First-principles data

Formula, Space group, Theory, Remark, Result
ZrTiO4, P-4m2, GGA-PBEsol, -, cell volume 62.35 Å³; number of atoms in the cell 6
rhombohedral Ti2Si5C7, R3m, GGA-PBEsol, -, cell volume (hexagonal axes) 463.8 Å³; number of atoms in the cell 42
monoclinic Y2ScIn3AlGaN8, Cm, PET-OMAD-S (machine-learned potential), -, cell volume (32 atoms) 380.7 Å³
stannite copper zinc silicon sulfide, I-42m, r²SCAN, -, cell volume 286.1 Å³; number of formula units Z 2; volume per atom 17.88 Å³
orthorhombic Zr3Ni4Ge4, Immm, r²SCAN, -, cell volume 329.3 Å³; number of formula units Z 2; volume per atom 14.97 Å³
monoclinic titanium aluminide, C2/m, EAM (force field), doubtful: it relaxed to a cell whose proportions differ from the given one's by over 8%, cell volume 140.8 Å³; number of atoms in the cell 8
monoclinic La4Rh, Pm, r²SCAN, -, cell volume 500.1 Å³; number of formula units Z 3; volume per atom 33.34 Å³
Mg(ClO2)2·6H2O, P42/nmc, r2SCAN+rVV10, -, cell volume 528.5 Å³; number of formula units Z 2